Compound & Symmetry & Case & Theory & Remark & Result \\
\hline
BaCoNpO$_5$ & C2/c & - & r2SCAN+U & - & nearest neighbours (Co–O) 1.97 Å; nearest neighbours (Np–O) 2.04 Å; nearest neighbours (Ba–O) 2.61 Å \\
AgBaCu$_2$ & R$\bar{3}$m & - & hybrid DFT (HSE06) & - & elastic Debye temperature 180.5 K \\
non-crystalline GeSiTeSe (atomic ratio Ge:Si:Te:Se = 40:12:28:20) & - & - & r2SCAN+rVV10 & a learned potential made the glass & density 4.846 g/cm³; Young's modulus 33.488 GPa; mean coordination 3.017; mean bond length 2.540 Å; formation energy -0.026 eV/atom \\
La2YCuO5 & P-3m1 & - & DFT (r2SCAN) & - & volume 17.3 Å³ per atom \\
AgAl$_2$Ba$_2$ & C2/c & - & DFT (r2SCAN) & - & electrons per atom (filled shells, Ba 5p) 6.0; band centre from the Fermi level (filled shells, Ba 5p) -14.25 eV; electrons per atom (filled shells, Ag 4d) 9.8; band centre from the Fermi level (filled shells, Ag 4d) -5.21 eV; electrons per atom (filled shells, Al 3p) 2.9; band centre from the Fermi level (filled shells, Al 3p) -1.89 eV \\
Ni$_4$ScSr$_2$YZn$_2$ & C222 & - & r2SCAN+rVV10 & - & volume 19.5 Å³ per atom \\
NaLi6SbO6 & R-3m & - & DFT (r2SCAN) & - & mean electron effective mass 0.50 electron masses \\
PtAu2Zn8 & C2/m & - & DFT (r2SCAN) & - & unscreened plasma energy of free electrons 6.86 eV; least unscreened plasma energy over polarisations 6.36 eV; lowest plasmon 12.40 eV; plasmonic quality −ε1/ε2 at 633 nm 1.0; sunlight absorbed by an opaque piece 24 %; daylight through a 10 nm film 26 % \\
Zr3TiS8 & R-3m & at 8 GPa & r2SCANh & - & calculated band gap 0.39 eV \\
La10Sn4O3 & I4/mmm & - & DFT (r2SCAN) & - & unscreened plasma energy of free electrons 3.14 eV; least unscreened plasma energy over polarisations 1.87 eV; plasmonic quality −ε1/ε2 at 633 nm 0.01; sunlight absorbed by an opaque piece 48 %; daylight through a 10 nm film 36 %; mean interband ε2 from 800 to 2500 nm 22 \\
film of Xe(100) on BeO$_2$H$_2$(011) & - & - & r2SCAN+rVV10 & - & work of separation 0.149 J/m²; shortest distance across 2.90 Å; interface dipole -0.132 eV \\
MnO$_5$Sr$_2$Ti & Ima2 & - & r2SCAN+U & - & calculated band gap 1.17 eV \\
NbO$_4$V & C222$_1$ & - & r2SCAN+U & - & energy above hull 62 meV/atom; density 4.70 g/cm³ \\
Cl$_8$Mn$_3$Sn & R$\bar{3}$m & - & r2SCAN+U+rVV10 & - & band centre from the valence band top (filled shells, Cl 3p) -3.26 eV \\
Al$_2$Ca$_3$O$_6$ & I4/mmm & Al-site Fe & hybrid DFT (HSE06) & - & transition level above valence band (+1/0) 0.26 eV; transition level below conduction band (+1/0) 3.94 eV; transition level above valence band (0/-1) 2.71 eV; transition level below conduction band (0/-1) 1.50 eV; transition level above valence band (-1/-2) 3.77 eV; transition level below conduction band (-1/-2) 0.44 eV \\
Na2Sr3PaSe6 & C2/m & - & r2SCAN+rVV10 shifted to the HSE06 gap & - & refractive index at long wavelengths 2.17; electronic permittivity 4.70; refractive index at 589 nm 2.26; birefringence at long wavelengths 0.029; birefringence at 589 nm 0.040; onset of direct absorption at 1 per μm 3.37 eV \\
Zn/CdZnTe$_2$(001) stack & - & - & r2SCAN with HSE06 band edges & this method failed a lab check: a barrier's change between two contacts on one III–V crystal; this method failed a lab check: a barrier's change between two nitrides or other such compounds on Si or Ge & electron barrier 0.41 eV; hole barrier 1.07 eV \\
Sr2InZrO6 & P21/c & - & DFT (r2SCAN) & - & formation energy -2.79 eV per atom \\
amorphous Na2Si2O5 & - & Fe on Si's site, mean over sites & DFT (r2SCAN) & the same calculation in HSE06 failed its lab check; a learned potential made the glass & transition level above valence band (+1/0) 0.16 eV; transition level above valence band (0/-1) 1.50 eV; transition level above valence band (-1/-2) 3.83 eV \\
In2AlSb2As & P3m1 & - & DFT (r2SCAN) & - & volume 31.0 Å³ per atom \\
Ag$_3$Ca$_2$Ga$_4$Zn & P$\bar{4}$m2 & - & DFT (r2SCAN) & - & resistivity times mean free path along worst axis 15.7 ×10⁻¹⁶ Ω m² \\
Ag$_6$Al$_2$Mg & P4$_2$/mnm & - & DFT (r2SCAN) & - & states at the Fermi level 0.25 per eV per atom \\
Mg$_3$Pd$_2$Sc$_3$ & P$\bar{6}$2m & - & DFT (r2SCAN) & - & mean Bader charge (Sc) 1.38 e; mean Bader charge (Mg) 0.65 e; mean Bader charge (Pd) -3.05 e \\
Ti3GaN & Cmcm & - & DFT (r2SCAN) & - & bulk modulus 167 GPa \\
Ac$_2$CeCoO$_6$ & P2$_1$/c & - & r2SCAN+U & - & mean Bader charge (Ce) 2.26 e; mean Bader charge (Co) 1.39 e; mean Bader charge (Ac) 2.26 e; mean Bader charge (O) -1.36 e \\
AuGaMg$_6$ & I4/mmm & - & DFT (r2SCAN) & metallic, and in good metals electrons carry most of the heat & bulk over shear modulus 2.90; longitudinal sound speed 4.15 km/s; transverse sound speed 2.02 km/s; mean sound speed 2.27 km/s; Debye temperature 249 K; minimum lattice thermal conductivity 0.62 W/(m K) \\
Ga$_{12}$PtZn$_6$ & R$\bar{3}$ & - & DFT (r2SCAN) & - & mean Bader charge (Pt) -1.05 e; mean Bader charge (Zn) 0.05 e; mean Bader charge (Ga) 0.06 e \\
In$_2$SnZr$_9$ & P4/mmm & - & DFT (r2SCAN) & - & width of hyperbolic range 0.00 eV; mean interband ε2 from 800 to 2500 nm 49 \\
HgMg$_2$Se$_4$Zn & I$\bar{4}$2m & Hg vacancy, at the allowed chemical potentials that minimize its formation energy & r2SCAN+rVV10 with HSE06 band edges & - & formation energy with Fermi level in mid gap 1.82 eV \\
LiBr(110)/CuInS$_2$(110) heterojunction & - & - & r2SCAN+rVV10 with HSE06 band edges & - & valence offset (film less substrate) -2.19 eV; conduction offset (film less substrate) 2.76 eV \\
CsCuS4 & P212121 & - & r2SCAN + spin-orbit coupling & The holes are so heavy that they may hop rather than move in bands, which the calculation assumes & undoped Seebeck coefficient (a, 900 K) -466 μV/K; undoped Seebeck coefficient (b, 900 K) 66 μV/K; undoped Seebeck coefficient (c, 900 K) -112 μV/K \\
InAlPSb & Pmc21 & - & HISS+SOC & - & bulk modulus 68 GPa \\